DFT results

Crystal  Space group  Case  Functional  Remark  Result
Sr2InAlO5  Cmc21  -  r²SCAN  -  electron Fröhlich parameter α<sub>e</sub> 1.78; electron polaron binding energy 112 meV; polaron mass for electrons 0.51 mₑ; ⟨ħω_LO⟩ 61 meV
Pd<sub>2</sub>CoNiTe<sub>6</sub>  R3  -  r²SCAN  -  site-projected magnetic moment of Ni 0.65 μB; site-projected magnetic moment of Co 1.09 μB
melt-quenched amorphous Fe<sub>61</sub>B<sub>24</sub>Si<sub>15</sub>  -  -  r²SCAN  a learned potential made the glass  mass density (ρ) 6.66 g/cm3
PdMgEu  Pnma  -  r²SCAN  -  imaginary dielectric function ε<sub>2</sub> (interband only) at 0.5 eV 63; imaginary dielectric function ε<sub>2</sub> (interband only) at 0.75 eV 54; imaginary dielectric function ε<sub>2</sub> (interband only) at 1 eV 35; imaginary dielectric function ε<sub>2</sub> (interband only) at 1.25 eV 27; imaginary dielectric function ε<sub>2</sub> (interband only) at 1.5 eV 22; imaginary dielectric function ε<sub>2</sub> (interband only) at 2 eV 14
Zn<sub>8</sub>CuHf<sub>3</sub>  R3m  -  r²SCAN  -  theoretical bandgap energy 0.0 eV
OsCl<sub>2</sub>F<sub>2</sub>  Cmmm  -  r2SCAN+rVV10  -  mean combined spin moment of each Os atom and the polarization it induces 2 μB
BaPdTe  P-6m2  -  r2SCAN+rVV10  -  volume per atom 29 A^3/atom
(101)-oriented rutile-type RuO<sub>2</sub> surface  -  O-terminated, with Ru beneath  r²SCAN  -  surface energy per unit area 1.6 J m-2
SrMn<sub>3</sub>B<sub>4</sub>O<sub>12</sub>  C2  -  r2SCAN+U  -  Curie point 110 K; mean-field estimate of the ordering temperature 364 K; Curie-Weiss temperature θ<sub>CW</sub> 310 K; magnon bandwidth W 120 meV; spin-wave stiffness coefficient 53 meV Å²; exchange stiffness 1.2 pJ/m
WK<sub>2</sub>Cl<sub>6</sub>  I4/mmm  -  r²SCAN  -  tensile strain at maximum stress 7 %; ideal tensile strength along ⟨100⟩ 1.16 GPa
cuspidine-type Ga<sub>2</sub>Pr<sub>4</sub>O<sub>9</sub>  -  zirconium substitutional on praseodymium, Wyckoff 4e, x = 0.47, y = 0.59, z = 0.19  HSE06  4f levels left out  (-1/+1) charge transition level above the VBM 4.47 eV; (-1/+1) charge transition level below the CBM 0.68 eV
Pt<sub>3</sub>PdS<sub>4</sub>  C2/m  -  r²SCAN  -  lowest optical phonon frequency at Γ (imaginary shown as negative) -129.1 cm⁻¹
ZnNiBaCl<sub>6</sub>  P312  -  HSE06  -  lowest optical phonon frequency at Γ (imaginary shown as negative) 58.20 cm⁻¹
Ga<sub>4</sub>Zn<sub>3</sub>AgLa<sub>2</sub>  P-4m2  neutral zinc monovacancy (4-fold site), supercell of 30 atoms  SOGGA  -  electronic DOS in a window of about ±0.4 eV centered on the Fermi energy 0.470 states/eV per atom
CaMgPtGa  Cmc21  -  r²SCAN  -  (ρλ)_max (worst transport axis) 50.4 ×10⁻¹⁶ Ω m²
Ru4IrNiAl4  P4mm  neutral Ru vacancy (site 1 of 4), 40-atom cell, from the pure elements  PBEsol  doubtful  formation energy 1.4 eV